Computed values

| formula | symmetry | system | functional | remark | result |
|---|---|---|---|---|---|
| Ir3 Si1 | I4/mcm | - | r2SCAN | - | mean on-site interatomic force constant (IFC) for Ir 276 N/m; mean on-site interatomic force constant (IFC) for Si 171 N/m |
| NbMo2Pt | P42/mmc | - | SCAN+rVV10 | doubtful: it includes the strain energy of another functional's geometry | formation energy -0.3 eV/atom |
| Ge1 Nb5 | Cmmm | (0 1 0) surface plane, thickness t = 6.8 Å | PBEsol | - | theoretical E$_{g}$ 0.0 eV |
| K3ScBr6 | P21/c | - | r2SCAN+rVV10 | - | electric field gradient V$_{zz}$ at Sc 0.50 ×10²¹ V/m²; η$_{Q}$(Sc) 0.22; unsigned quadrupole coupling constant (QCC) of Sc 2.68 MHz; maximum scandium nuclear quadrupole resonance (NQR) frequency 0.572 MHz |
| Ag2Al2Te3Se | C2 | - | r2SCAN+rVV10 | - | shear modulus 17 GPa; Young's modulus of elasticity 46 GPa |
| Mg1 Mn2 O6 Zn1 | R3 | - | r2SCAN+U | - | depth of the other spin channel's band edge below the valence band maximum 0.38 eV; opposite-spin conduction band edge above the CBM 0.70 eV |
| N3 Si1 Ti4 | P-3m1 | - | r2SCAN | - | magnetization M 0.0 μB per atom |
| melt-quenched amorphous (Ta$_{2}$O$_{5}$)$_{0.515}$(SiO$_{2}$)$_{0.485}$ | - | - | r2SCAN with HSE06's shift | a learned potential made the glass | theoretical optical band gap E$_{g}$ from the Tauc plot 4.925 eV; index of refraction (n) for 633 nm light 1.878 |
| O1 S5 Sr1 Ta2 | Cm | +2% [001] uniaxial strain, lateral dimensions fixed | r2SCAN50 | - | theoretical minimum direct band gap 4.476 eV |
| Ca2 Ni3 Pt1 | R-3m | - | r2SCAN | metallic, and in good metals electrons carry most of the heat | electronic thermal conductivity LσT at room temperature (Wiedemann–Franz) 31 W/(m·K); B/G 2.23; P-wave velocity V$_{P}$ 4.79 km/s; speed of sound (transverse waves) 2.54 km/s; Debye-averaged speed of sound 2.84 km/s; Debye temperature T$_{D}$ 336 K; theoretical minimum κ$_{L}$ 0.87 W/(m·K) |
| Ba4 Bi3 Na1 O12 | Im-3m | - | r2SCAN + spin-orbit coupling | The undoped crystal's own electrons and holes change the coefficient by 10 μV/K or more up to 10¹⁸ per cm³ at 900 K, and the second set's often at heavier doping and lower temperature too. Those values hang on the gap, and on giving electrons and holes the same relaxation time. r2SCAN usually makes a gap too narrow. HSE06 gives these bands a gap of 2.13 eV | intrinsic charge-carrier density (n$_{i}$, 900 K) 1.6e+17 cm⁻³ |
| film of cubic TiC(100) on face-centered cubic Pt(100) | - | - | r2SCAN+rVV10 | - | W$_{sep}$ 3.79 J/m²; smallest cross-interface atomic separation 2.07 angstrom; contact potential difference -1.18 eV |
| As1 Ni1 Sn1 Sr1 | Cmcm | - | r2SCAN | - | unsigned quadrupole coupling constant (QCC) of As 170 MHz; maximum arsenic nuclear quadrupole resonance (NQR) frequency 89.7 MHz |
| Ge1 Mo1 O8 Y2 | I-4 | - | r2SCAN | - | formation energy -2.9 eV/atom |
| Pd1 Se1 Si1 | Pca2$_{1}$ | - | r2SCAN | - | B/G 1.89; P-wave velocity V$_{P}$ 5.45 km/s; speed of sound (transverse waves) 3.04 km/s; Debye-averaged speed of sound 3.38 km/s; Debye temperature T$_{D}$ 385 K; theoretical minimum κ$_{L}$ 0.94 W/(m·K) |
| Cr1 O8 S2 Tl1 | P-3 | - | r2SCAN+U | - | valence-band hole effective mass within the ab plane 9.8 m0; hole effective mass along [001] 46 m0 |
| Al1 Ga3 Sr2 | P-6m2 | - | r2SCAN | - | reflectance at 450 nm 38 %; reflectance at 550 nm 38 %; reflectance at 633 nm 52 %; reflectance at 650 nm 52 % |
| La3Y13O24 | P1 | - | r2SCAN shifted to the HSE06 gap | - | long-wavelength refractive index 1.90; ε$_{∞}$ 3.62; optical constant n at 589 nm 1.93; Δn (long-wavelength limit) 0.001; refractive-index anisotropy at 589 nm 0.001; Abbe coefficient 42 |
| Al1 Bi1 Hf2 Ni2 | I-42d | - | r2SCAN | - | effective e$_{33}$ along the optimum direction 0.06 C m⁻²; max. longitudinal piezo coefficient d 0.4 pC/N; largest shear component of the piezoelectric strain tensor 1.0 pC/N; hydrostatic piezoelectric strain coefficient (magnitude) 0.0 pC/N; maximum longitudinal piezoelectric voltage coefficient 1.8 mV m/N; max. thickness-mode k² 0.0 % |
| Fe1 La2 O6 Zn1 | R-3 | temp. 300 K | r2SCAN+U | - | heat-carrier mean free path (median) 0.91 nm; median heat-carrier speed 2.3 km/s; median relaxation time of heat-carrying phonons 0.42 ps |
| Ir1 La1 Rh1 Sb2 | P4/nmm | (1 0 0) surface plane, thickness t = 4.6 Å | r2SCAN+SOC | - | near-Fermi-level density of states (DOS, window half-width ≈ 0.2 eV) 0.345 states/eV per atom |
| AgCaScF6 | P3 | - | vdW-DF2 | - | wavenumber of the lowest-lying optical phonon at the Brillouin zone centre (negative if imaginary) 12.62 cm-1 |
| Au2 La3 Pd7 | R-3m | - | r2SCAN | - | La 5d electron count per atom (filled states) 2.0; La 5d-band center vs. E$_{F}$ (occupied states) -2.92 eV; La 4f electron count per atom (filled states) 0.2; La 4f-band center vs. E$_{F}$ (occupied states) -2.46 eV; Pd 4d electron count per atom (filled states) 9.3; Pd 4d-band center vs. E$_{F}$ (occupied states) -2.97 eV |
| diphosphorus triselenide | P2$_{1}$/c | without spin polarization | r2SCAN+rVV10 | - | theoretical E$_{g}$ 1.9 eV |
| SnSi6C2Ge5 | R3m | at 1.5 GPa | r2SCAN | - | average volume per atom 19 Å^3/atom |
| Ge1 Ni1 O2 | P1 | - | r2SCAN+U | - | average volume per atom 13 Å^3/atom |
| Al1 Fe6 Mn1 | Cmmm | - | r2SCAN | - | lowest energy change on exchanging the positions of two dissimilar atoms -0.01 eV |
| wurtzite boron monoarsenide | P6$_{3}$mc | - | TASK | - | theoretical E$_{g}$,dir^TASK − E$_{g}$,fund^TASK 1.08 eV |
| V4 W5 | C2/m | - | r2SCAN | - | CIE 1976 lightness 80; CIELAB a* 2; b* 1; C* value in CIELAB color space 2 |
| In2 K1 Se3 Te1 Tl1 | P4/mbm | - | r2SCAN+rVV10 | - | lattice thermal conductivity along the most conductive direction at room temperature (BTE, r2SCAN) 0.75 W/(m·K) |
| B4 In1 O7 | Pmn2$_{1}$ | - | r2SCAN and HSE06 | - | static ε$_{r}$ 16 |
| film of tetragonal HfSiS(001) on trigonal Rb$_{2}$PtC$_{2}$(10-10) | - | - | r2SCAN+rVV10 | - | smallest cross-interface atomic separation 3.22 angstrom; interfacial dipole 2.87 eV |